Compound	Space group	Theory	Result
SrIrZn2	R-3m	r2SCAN	volumetric mass density 8.71 g cm⁻³; atomization energy per atom 3.29 eV atom⁻¹; density of states at the Fermi energy 0.40 per eV per atom
CaRhAlSi2	P4/nmm	r2SCAN	net magnetic moment μ 0.0 μ_B/atom